Calculations on Au2 Lu1 Pd2 (#12) with PET-OMat-S (machine-learned potential) yield a unit cell volume (Z = 2) of 178.7 Å³.
Calculations on Hg1 S3 Se2 Zn4 (#44) with PET-MAD-S 1.6 (machine-learned potential) yield a unit cell volume of 440.8 Å³ and a number of atoms in the cell of 20.